trigonal Ge2 O5 Sc2 (P$\bar{3}$m1) by rev-vdW-DF2 (remark: without LO-TO splitting) => top optical phonon 528 cm⁻¹
monoclinic Ba3 Eu2 N6 Si2 (C2/c) by HSE06 hybrid DFT => calculated band gap 1.12 eV
CsMgAgO2 (Cmme) by r2SCAN+D3(BJ) => hole mass (harmonic mean over directions) 0.694 m_e
scheelite-type SrMoO$_{4}$ (I4$_{1}$/a) by r2SCANh => electronic permittivity 3.35
rhombohedral Co1 La2 (R$\bar{3}$m) by DFT (PBEsol) => density 6.760 g/cm³, mean distance to the nearest neighbour 2.736 Å, lattice constant a 4.052 Å, mean distance from the Co site to its 6 nearest neighbours 2.736 Å
alpha-Na$_{2}$S$_{2}$, holes in the valence band by HSE06 + spin-orbit coupling => Seebeck coefficient at 300 K (doping 1e+18 per cm³) 561 μV/K, Seebeck coefficient at 300 K (doping 1e+19 per cm³) 366 μV/K, Seebeck coefficient at 300 K (doping 1e+20 per cm³) 194 μV/K, Seebeck coefficient at 300 K (doping 1e+21 per cm³) 72 μV/K
orthorhombic Ag5 Pd1 Sc6 (Cmmm) by r2SCAN meta-GGA => absorption of a small sphere in water (400 to 700 nm) 28 μm²/μm³, absorption of a small sphere in water (700 to 1350 nm) 9.8 μm²/μm³
Ag2InSbS4 (Pmn21), (010) surface, ending in Ag2S2 over Sb by r2SCAN+rVV10 => tensile surface stress averaged over directions 0.4 N/m
orthorhombic Co3 Er1 P2 (Pmmn) by r2SCAN meta-GGA => energy of formation -0.91 eV per atom
δ′-Ti$_{2}$N (I4$_{1}$/amd) by r2SCAN meta-GGA => resistivity rise at 300 K 0.42 % per K, resistivity at 77 K 3.9 μΩ cm, resistivity of 8nm wire along best of three axes at 300 K 51 μΩ cm, current weighted mean free path at 300 K 5.3 nm, Drude lifetime at 300 K 13 fs, electronic thermal conductivity by Wiedemann Franz at 300 K 19 W/(m K)
trigonal Al1 Mg2 Y3 (P$\bar{3}$m1) by r2SCAN meta-GGA => lattice constant a 5.273 Å, lattice constant c 6.467 Å, density 3.651 g/cm³, mean distance to the nearest neighbour 3.207 Å
tetragonal Pt3 Ti1 (I4/mmm) by r2SCAN+rVV10 => density of states within about 0.2 eV of the Fermi level 0.534 states/eV per atom, mean Fermi velocity 3.802 10⁵ m/s
rhombohedral Br1 Hf1 S1 (R3m) by r2SCAN+rVV10 (remark: the magnetic order is undecided) => net moment 0.27 μB per atom
orthorhombic Te5 Zr1 (Cmcm) by r2SCAN+rVV10 => vibrational free energy (50 K) 19 meV/atom, vibrational free energy (100 K) 12 meV/atom, vibrational free energy (200 K) -18 meV/atom, vibrational free energy (298 K) -58 meV/atom, vibrational free energy (600 K) -228 meV/atom, vibrational free energy (1000 K) -512 meV/atom
CuAs2O4 (P42/mbc) by r2SCAN meta-GGA => field gradient Vzz (Cu) -12.8 ×10²¹ V/m², field gradient's asymmetry (Cu) 0.11, quadrupole coupling size (Cu) 68.0 MHz, highest NQR line (Cu) 34.1 MHz, field gradient Vzz (As) -26.6 ×10²¹ V/m², field gradient's asymmetry (As) 0.01
CrN2Se2 (C2/m) by r2SCAN+rVV10 => states at the Fermi level 0.082 per eV per atom